Compound	Symmetry	System	Functional	Remark	Result
rhombohedral Ca3Sr3SiS8	R-3m	-	r2SCAN+rVV10	-	mean atomic volume 25.3 Å^3/atom
tetragonal PdMoTi6	I4/mmm	-	r2SCAN meta-GGA	-	⟨V_Bader⟩(Ti) 14.4 Å3; ⟨V_Bader⟩(Mo) 22.4 Å3; ⟨V_Bader⟩(Pd) 22.5 Å3
orthorhombic CdPb4S5(100) surface	Immm	4.1 Å thick	PET-MAD-S 1.6 (machine-learned potential)	doubtful: the cells may differ in a second way, such as a distortion that only some of them made, so their differences needn't come from the stated change	surface energy γ 0.23 J m-2
tetragonal PdCaSr2Ba	P4/mmm	-	r2SCAN meta-GGA	-	electronic density of states at the Fermi level N(EF) 0.65 per eV per atom
Sc2NiZn3	R-3m	-	r2SCAN meta-GGA	-	elastic stiffness constant C11 177 GPa; elastic stiffness constant C12 76.9 GPa; elastic stiffness constant C13 62.9 GPa; elastic stiffness constant C33 195 GPa; elastic stiffness constant C44 65.3 GPa; elastic stiffness constant C14 10.8 GPa
tetragonal Ga4ZnBa2Ge3	P-4m2	-	r2SCAN meta-GGA	-	interband imaginary permittivity ε″ at 3 eV 18; interband imaginary permittivity ε″ at 5 eV 6.4
orthorhombic InCaBr3	Cmcm	-	r2SCAN+rVV10	-	⟨V_Bader⟩(Ca) 13.6 Å3; ⟨V_Bader⟩(In) 30.0 Å3; ⟨V_Bader⟩(Br) 38.3 Å3
orthorhombic Pt2Mg2Sc	Pmmn	-	r2SCAN meta-GGA	-	interband imaginary permittivity ε″ at 3 eV 8.9; interband imaginary permittivity ε″ at 5 eV 5.6
triclinic C9H14N2O2S	P-1	-	r2SCAN+rVV10	-	shortest H–N bond length 1.02 angstrom; shortest C–H bond length 1.09 angstrom; shortest C–O bond length 1.23 angstrom; shortest C–N bond length 1.33 angstrom; shortest C–C bond length 1.36 angstrom; shortest C–S bond length 1.69 angstrom
orthorhombic Pd3Ni2Ti	Cmmm	-	r2SCAN meta-GGA	metallic, and in good metals electrons carry most of the heat	bulk-to-shear modulus ratio 2.37; longitudinal speed of sound 5.44 km/s; shear sound velocity 2.83 km/s; average sound velocity 3.16 km/s; Debye temperature θD 396 K; minimum lattice contribution to the thermal conductivity 1.1 W m⁻¹ K⁻¹
triclinic W2BiCuO8	P1	ε_biax = -0.5% in the (001) plane	r2SCAN meta-GGA	-	static k value 43.5
triclinic PrB2O4Cl	P-1	-	r2SCAN meta-GGA	-	lattice vibrational free energy at 50 K 99 meV atom⁻¹; lattice vibrational free energy at 100 K 97 meV atom⁻¹; lattice vibrational free energy at 200 K 88 meV atom⁻¹; lattice vibrational free energy at 298 K 73 meV atom⁻¹; lattice vibrational free energy at 600 K -6 meV atom⁻¹; lattice vibrational free energy at 1000 K -159 meV atom⁻¹
monoclinic Cd2PdRb2Cl8	C2/m	-	r2SCAN meta-GGA	-	highest Γ-point phonon frequency of the simulation cell 335.8 1/cm
PdInCl6	P-1	-	r2SCAN meta-GGA	-	mean atomic volume 23.2 Å^3/atom
monoclinic Ir4Rh3Fe	C2/m	-	r2SCAN meta-GGA	-	principal component of the electric field gradient at the iron site -1.95 ×10²¹ V/m²; EFG asymmetry parameter η at the Fe site 0.94
Ba2CeScO6	I4/m	-	r2SCAN meta-GGA	-	shortest Sc–O bond length 2.10 angstrom; shortest Ce–O bond length 2.21 angstrom; shortest Ba–O bond length 2.82 angstrom
LaPd2SbAs	P4/nmm	-	PET-OMat-S (machine-learned potential)	-	mean atomic volume 21.6 Å^3/atom
Nb2Mn3Pt	R-3m	-	r2SCAN meta-GGA	-	formation enthalpy -0.27 eV atom⁻¹
trigonal VSrRbCl6	P312	-	r2SCAN+SOC	-	magnetic polarization J (spin only) 0.08 T
CaAu6Zn6	P6/mmm	-	r2SCAN meta-GGA	-	calculated Eg^SOC 0.00 eV
orthorhombic ZnIrGe2	Cmcm	-	r2SCAN meta-GGA	-	real part of the relative permittivity at 633 nm 10; imaginary relative permittivity (2nk) at 633 nm 19
orthorhombic ZnBa2Sb	Amm2	-	r2SCAN+rVV10	-	Ba 5d partial density of states at the Fermi level per eV per Ba atom 0.66; Zn 3d partial density of states at the Fermi level per eV per Zn atom 0.005; Sb 5s partial density of states at the Fermi level per eV per Sb atom 0.009; Sb 5p partial density of states at the Fermi level per eV per Sb atom 0.067
LiRuO3	R-3c	-	SevenNet-l3i5 (machine-learned potential)	-	isotropic shear modulus μ (Hill approximation) 57.27 GPa; E_VRH 154.6 GPa; elastic modulus C11 285.3 GPa; elastic modulus C12 151.3 GPa; elastic modulus C13 127.5 GPa; elastic modulus C33 198.3 GPa
hexagonal Zn5Eu(10-10) surface	P6/mmm	-	r2SCAN meta-GGA	on the EuZn side of (10−10), N next to Eu, H to Eu and Zn	r2SCAN NH3* dissociation barrier 0.86 eV; NH3 dissociation barrier starting from the gas-phase molecule at the r2SCAN level 0.12 eV; EFS(NH3 dissociation, adjacent fragments, r²SCAN) -1.17 eV; ETS(NH3 dissociation, r²SCAN) 0.117 eV